Calculated properties

| Formula | Functional | Remark | Result |
|---|---|---|---|
| TaON(100) [P21/c] with a MnF2(100) [P42/mnm] overlayer | r2SCAN+rVV10 | - | W_sep 1.64 J m-2; shortest film–substrate distance 2.00 Å; interface dipole -0.856 eV |
| VH2(111) [Fm-3m] with a Hf2Ge(101) [I4/mcm] overlayer | r2SCAN+rVV10 | - | W_sep 2.49 J m-2; shortest film–substrate distance 2.00 Å; contact potential difference Φ(Hf2Ge) − Φ(VH2) -1.03 eV |
| AgMg(110) on N-terminated TaN(0001) (tungsten carbide structure) | r2SCAN+rVV10 | this method failed its lab check | W_sep 3.30 J m-2; min(W_sep, 2γ_metal) 2.18 J m-2; Young–Dupré contact angle 0 deg |
| CsO(011) [Immm] with a CdS(10-10) [P63mc] overlayer | r2SCAN+rVV10 | - | W_sep 0.284 J m-2; shortest film–substrate distance 3.42 Å; interface dipole 2.50 eV |
| ScVO4(101) [I41/amd] with a CdTe(110) [F-43m] overlayer | r2SCAN+rVV10 | - | W_sep 0.334 J m-2; shortest film–substrate distance 2.43 Å; interface dipole 0.655 eV |
| LiZn(111) [Fd-3m] with a Pt3Ge(101) [I4/mcm] overlayer | r2SCAN+rVV10 | - | W_sep 2.87 J m-2; shortest film–substrate distance 2.37 Å; contact potential difference Φ(Pt3Ge) − Φ(LiZn) 2.29 eV |
| Si2N2O(110) [Cmc21] with a GeSe(100) [Pnma] overlayer | r2SCAN+rVV10 | - | W_sep 1.02 J m-2; shortest film–substrate distance 1.91 Å; interface dipole -0.686 eV |
| Li3Sb(111) [Fm-3m] with an In4Sn3O12(001) [P-1] overlayer | r2SCAN+rVV10 | - | W_sep 1.94 J m-2; shortest film–substrate distance 1.81 Å |
| Cu(111) [Fm-3m] with a TiB2(10-12) [P6/mmm] overlayer, coincidence cell 2 | r2SCAN+rVV10 | - | W_sep 3.42 J m-2; shortest film–substrate distance 2.07 Å; contact potential difference Φ(TiB2) − Φ(Cu) -1.54 eV |
| Nb(110) on Nb2C(01−11) (anti-CdI2 structure) | r2SCAN+rVV10 | - | W_sep 4.16 J m-2; min(W_sep, 2γ_metal) 4.16 J m-2; Young–Dupré contact angle 47 deg; interlayer distance at the interface 2.23 Å |
| GeS(100) [Pnma] with a MoS2(0001) [P63/mmc] overlayer | r2SCAN+rVV10 | - | W_sep 0.39 J m-2; shortest film–substrate distance 3.33 Å; interface dipole 0.12 eV |
| W(110) [Im-3m] with a La2BiO2(103) [I4/mmm] overlayer | r2SCAN+rVV10 | - | W_sep 2.06 J m-2; shortest film–substrate distance 2.03 Å; contact potential difference Φ(La2BiO2) − Φ(W) -1.42 eV |